r2SCAN+D3 predicts that rock-salt LaTe has a cell volume of 269.2 Å³ and a number of formula units Z of 4.
PET-OMat-S (machine-learned potential) gives BaSr5Ni2O8 in C2 a cell volume of 529.5 Å³ and a number of formula units Z of 2.